First-principles data

Task: estimate the r2SCAN result for interstitial B (B_i) in EuNiIn5 [P4/mmm].
Answer: B binding energy (one added atom) -1.73 eV, ΔV on adding one B atom 8.4 Å³ and change in the cell's net magnetic moment due to a single boron interstitial 0.00 μ_B

Task: estimate the r2SCAN result for interstitial B (B_i) in Hf4AuC2N [R-3m].
Answer: B binding energy (one added atom) 0.11 eV, ΔV on adding one B atom 3.0 Å³ and change in the cell's net magnetic moment due to a single boron interstitial 0.00 μ_B